Calculated properties

When alpha-NaOH [Cmcm] is calculated with CHGNet 0.3.0 (machine-learned potential), the unit cell volume is 135.4 Å³, the number of formula units Z is 4 and the volume per atom is 11.28 Å³.

When RuNbWV [F4̄3m, No. 216] is calculated with PET-OMAD-S (machine-learned potential), the volume of the conventional unit cell (16 atoms) is 236.8 Å³.

We ran PBE on wurtzite indium nitride [P6₃mc, No. 186] and found that its cell volume V (4 atoms) is 63.86 Å³ and its volume per atom is 15.97 Å³.

When AuNiMn₂ [P4/mmm, No. 123] is calculated with PBE, the volume of the conventional unit cell (4 atoms) is 57.88 Å³ and the volume per atom is 14.47 Å³.

When VTaRhO₆ [P4₂nm, No. 102] is calculated with r2SCAN+U, the volume of the conventional unit cell (18 atoms) is 193.0 Å³.

We ran PBEsol on Mg₅SrN₂Sb₂ [I4/mmm, No. 139] and found that its conventional cell volume is 363.2 Å³, its number of formula units Z is 2 and its volume per atom is 18.16 Å³.

When InLiTe [P4/nmm, No. 129] is calculated with r2SCAN+rVV10, the unit cell volume (Z = 2) is 162.4 Å³.

We ran r2SCAN+rVV10 on TaSeAt [F4̄3m, No. 216] and found that its conventional cell volume (48 atoms) is 1313 Å³.

When MgSr₂NSb [P4/mmm, No. 123] is calculated with r2SCAN, the volume of the unit cell is 121.3 Å³ and the number of atoms in the cell is 5.

We ran r2SCAN on GaFeMn₂ [Imm2, No. 44] and found that its conventional cell volume is 104.1 Å³ and its number of atoms in the cell is 8.

When Pb₅Ge₄Si₃ [P3m1, No. 156] is calculated with PBEsol, the volume of the conventional unit cell is 337.0 Å³ and the number of formula units Z is 1.

When LiBCl₄ [I4̄, No. 82] is calculated with PBEsol, the cell volume is 277.9 Å³, the number of atoms in the cell is 12 and the volume per atom is 23.16 Å³.